| Formula | Space group | Case | Method | Remark | Result |
|---|---|---|---|---|---|
| FeYF₅ | C2/c | - | r2SCAN+U | - | first moment of the normalized yttrium partial phonon density of states 199 1/cm; first moment of the normalized iron partial phonon density of states 223 1/cm; first moment of the normalized fluorine partial phonon density of states 264 1/cm |
| LaYCu | I4mm | - | r2SCAN meta-GGA | - | reflectivity for light of wavelength 450 nm 56 %; reflectivity for light of wavelength 550 nm 57 %; reflectivity for light of wavelength 633 nm 60 %; reflectivity for light of wavelength 650 nm 61 % |
| Co₄Y₅ | C2/m | - | r2SCAN meta-GGA | - | smallest cobalt–cobalt separation d_min 2.22 Å; shortest Y–Co distance 2.82 Å |
| YGdI₆ | C2 | - | r2SCAN+rVV10 | - | heat of formation -1.61 eV atom⁻¹ |
| Ag₅SF₄ | I4/m | - | r2SCAN meta-GGA | - | CIE L* 42; a* -3; b* coordinate in CIELAB colour space -1; colour coordinate C* (CIELAB) 3 |
| Ga(NH3)F3 | Aem2 | holes | HSE06 + SOC | The holes are so heavy that they may hop rather than move in bands, which the calculation assumes | Seebeck coefficient (1e+18 cm⁻³ doping, 300 K) 820 uV/K; Seebeck coefficient (1e+19 cm⁻³ doping, 300 K) 622 uV/K; Seebeck coefficient (1e+20 cm⁻³ doping, 300 K) 424 uV/K; Seebeck coefficient (1e+21 cm⁻³ doping, 300 K) 231 uV/K |
| GdFrS₄ | P4/nbm | - | r2SCAN+rVV10 | - | electron effective mass 0.70 m₀ |
| OsRbOCl₄ | C2/m | - | r2SCAN+rVV10 | - | magnetization M 0.00 Bohr magnetons per atom |
| PbSe (100)/LaOF (001) | - | - | r2SCAN+rVV10 | - | work of separation W_sep 0.532 J/m²; d_min (film–substrate) 2.39 Å; dipole-induced potential shift at the interface -0.585 eV |
| ordered In₂Se₀.₅S₀.₅ | R3̄m | at 4 GPa | AM05 | - | computed energy band gap 0.00 eV |
| Ge/Hg0.5Zn0.5S on GaAs(110) | - | - | HSE06 + SOC | - | ΔEv (Ge relative to Hg₀.₅Zn₀.₅S) 1.488 eV; computed Eg(Ge) 0.711 eV; computed Eg(Hg₀.₅Zn₀.₅S) 1.574 eV |
| MgBiIO₆ | P312 | - | r2SCAN meta-GGA | - | elastic shear modulus 59.3 GPa; modulus of elasticity in tension 154 GPa; Poisson's ratio (μ) 0.30; density ρ 6.49 g cm⁻³; B 129 GPa; universal anisotropy index (5G_V/GR + KV/KR − 6) 0.76 |
| AlCoLa₂O₆ | R3̄ | at 600 K | r2SCAN+U | - | cubic anharmonic force as a percentage of the harmonic force at classical thermal displacements 19; four-phonon share of heat-carrying phonon scattering in per cent 20; percentage of lattice thermal conductivity from wave-like tunnelling 28 |
| Bi₂Sn₂Au₃ | C2/m | - | r2SCAN+rVV10 | - | interband imaginary permittivity ε″ at 3 eV 8.6; interband imaginary permittivity ε″ at 5 eV 4.4 |
| cubic yttrium(III) oxide | - | Si(Y)–Zr(Y) | HSE06 hybrid DFT | some electrons of Si_Y(-2) may be the host's own | pair binding energy (isolated defects minus complex) for EF at the CBM 0.28 eV |
| Pd8Al2Te | C2/m | - | r2SCAN meta-GGA | - | reflectivity for light of wavelength 450 nm 48 %; reflectivity for light of wavelength 550 nm 55 %; reflectivity for light of wavelength 633 nm 56 %; reflectivity for light of wavelength 650 nm 56 % |